Calculated properties

[r²SCAN] cubic Cs2LiTlF6 (Fm-3m): cell volume = 673.2 Å³, number of formula units Z = 4, volume per atom = 16.83 Å³